Computed values

compound & space group & method & result \\
\hline
Mn$_{15}$SnO$_{24}$ & R-3, rhombohedral & r2SCAN+U & electric field gradient V$_{zz}$ at Sn 2.90 ×10²¹ V/m²; quadrupole asymmetry parameter for tin 0.00 \\
MnGa4 & Im-3m & r²SCAN & electric field gradient V$_{zz}$ at Mn 0.00 ×10²¹ V/m²; electric field gradient V$_{zz}$ at Ga -15.9 ×10²¹ V/m²; quadrupole asymmetry parameter for gallium 0.00; absolute value of the nuclear quadrupole coupling constant of gallium 65.7 MHz; highest zero-field quadrupole resonance frequency of the Ga nuclei 32.8 MHz \\
Cs$_{2}$Pb$_{2}$ICl$_{5}$ & Amm2, orthorhombic & r2SCAN+rVV10 & electric field gradient V$_{zz}$ at Pb -3.48 ×10²¹ V/m²; quadrupole asymmetry parameter for lead 0.42; electric field gradient V$_{zz}$ at I 26.9 ×10²¹ V/m²; quadrupole asymmetry parameter for iodine 0.19; absolute value of the nuclear quadrupole coupling constant of iodine 447 MHz; highest zero-field quadrupole resonance frequency of the I nuclei 133 MHz \\
KTlTiF6 & P312 & r²SCAN & electric field gradient V$_{zz}$ at Ti 0.77 ×10²¹ V/m²; quadrupole asymmetry parameter for titanium 0.00; absolute value of the nuclear quadrupole coupling constant of titanium 4.63 MHz; highest zero-field quadrupole resonance frequency of the Ti nuclei 0.992 MHz; electric field gradient V$_{zz}$ at F 4.98 ×10²¹ V/m²; quadrupole asymmetry parameter for fluorine 0.24 \\